DFT results

MgHgSb$_4$ (F222, No. 22) | r2SCAN+rVV10 | conventional cell volume 751.0 Å³ | number of formula units Z 4
LaCo2B2 (I4/mmm) | SG4 | conventional cell volume 127.6 Å³ | number of formula units Z 2